Simulation summary

r2SCAN+rVV10 run on triclinic C14H8AgN3O3 [P-1, No. 2] finished: band-gap shift per unit pressure = 100 meV/GPa, theoretical bandgap volume deformation potential αV = -1.38 eV, theoretical direct-gap volume deformation potential aV = -1.33 eV, modulus of hydrostatic compression = 13.8 GPa
r²SCAN run on monoclinic Sn4Au2Cu [C2/m, No. 12] finished: elastic tensor component C46 = 9.8 GPa
r²SCAN run on rhombohedral Hg2SnMg2Se5 [R3m, No. 160] finished: density of states within about 0.2 eV of the Fermi energy = 0.152 states/eV per atom
r2SCAN+rVV10 run on monoclinic BiBa5I5 [C2/m, No. 12] finished: per-atom electron population of the occupied I(5p) states = 5.7, DOS-weighted average of E − EF over occupied I 5p states = -5.29 eV